Calculated properties

According to AM05, Cu₂FeTiSe₄ in #121 has a total spin moment per formula unit of 0.00 μB.
At the HSE06+D3 level, Ag₂HgGeTe₂S₂ in #5 shows a total spin moment per formula unit of 0.00 μB.